First-principles data

AgIn2PSe2 in I-4m2, -1% biaxial strain in the (001) plane by r²SCAN → lowest Γ-point phonon frequency excluding acoustic modes (imaginary reported as negative) 29.12 cm^-1
monoclinic Ca3Ga2O6 in P21/c, no. 14 by HSE06 → formation enthalpy -2.48 eV/atom